SnAg3 (space group Imm2, No. 44) by DFT-r2SCAN → Tc using a Morel–Anderson pseudopotential μ* of 0.10 0.35 K, Tc using a Morel–Anderson pseudopotential μ* of 0.16 0.00 K
AuPdYSi2 (space group I-4m2, No. 119) by PBEsol with spin–orbit coupling → Tc using a Morel–Anderson pseudopotential μ* of 0.10 0.13 K, Tc using a Morel–Anderson pseudopotential μ* of 0.16 0.00 K
Ag2IrMg2 (space group I4/mmm, No. 139) by DFT-r2SCAN → Tc using a Morel–Anderson pseudopotential μ* of 0.10 0.00 K, Tc using a Morel–Anderson pseudopotential μ* of 0.16 0.00 K
Bi3Se4 (space group R-3m, No. 166) by PBEsol with spin–orbit coupling → Tc using a Morel–Anderson pseudopotential μ* of 0.10 3.3 K, Tc using a Morel–Anderson pseudopotential μ* of 0.16 1.6 K
Ni2CaSi (space group P6_3/mmc, No. 194) by DFT-r2SCAN → Tc using a Morel–Anderson pseudopotential μ* of 0.10 0.32 K, Tc using a Morel–Anderson pseudopotential μ* of 0.16 0.00 K
SnP (space group I4mm) by PBEsol with spin–orbit coupling → Tc using a Morel–Anderson pseudopotential μ* of 0.10 0.34 K, Tc using a Morel–Anderson pseudopotential μ* of 0.16 0.00 K
Ti2P (space group P-62m, No. 189) by DFT-r2SCAN → Tc using a Morel–Anderson pseudopotential μ* of 0.10 8.5 K, Tc using a Morel–Anderson pseudopotential μ* of 0.16 4.2 K
IrSr2 (space group Fm-3m, No. 225) by DFT-r2SCAN → Tc using a Morel–Anderson pseudopotential μ* of 0.10 0.61 K, Tc using a Morel–Anderson pseudopotential μ* of 0.16 0.13 K
Al4ZrC4 (space group P-3m1, No. 164) by DFT-r2SCAN → Tc using a Morel–Anderson pseudopotential μ* of 0.10 0.00 K, Tc using a Morel–Anderson pseudopotential μ* of 0.16 0.00 K
ZnAgPd2 (space group P4/mmm, No. 123) by DFT-r2SCAN → Tc using a Morel–Anderson pseudopotential μ* of 0.10 0.00 K, Tc using a Morel–Anderson pseudopotential μ* of 0.16 0.00 K
RhScSb (space group F-43m, No. 216) by PBEsol with spin–orbit coupling → Tc using a Morel–Anderson pseudopotential μ* of 0.10 1.1 K, Tc using a Morel–Anderson pseudopotential μ* of 0.16 0.20 K
C15 V2Ta by DFT-r2SCAN → Tc using a Morel–Anderson pseudopotential μ* of 0.10 17 K, Tc using a Morel–Anderson pseudopotential μ* of 0.16 12 K
BiPd (space group P6_3/mmc, No. 194) by PBEsol with spin–orbit coupling → Tc using a Morel–Anderson pseudopotential μ* of 0.10 0.70 K, Tc using a Morel–Anderson pseudopotential μ* of 0.16 0.16 K
Al5Pt2Ba (space group Immm, No. 71) by DFT-r2SCAN → Tc using a Morel–Anderson pseudopotential μ* of 0.10 2.9 K, Tc using a Morel–Anderson pseudopotential μ* of 0.16 1.3 K
AlB2-type ZrB2 (space group P6/mmm) by DFT-r2SCAN → Tc using a Morel–Anderson pseudopotential μ* of 0.10 0.00 K, Tc using a Morel–Anderson pseudopotential μ* of 0.16 0.00 K
Y2CoGa8 (space group P4/mmm) by DFT-r2SCAN → Tc using a Morel–Anderson pseudopotential μ* of 0.10 1.1 K, Tc using a Morel–Anderson pseudopotential μ* of 0.16 0.24 K
ordered Hf0.5Ti0.5B2 (space group P6/mmm, No. 191) by DFT-r2SCAN → Tc using a Morel–Anderson pseudopotential μ* of 0.10 0.00 K, Tc using a Morel–Anderson pseudopotential μ* of 0.16 0.00 K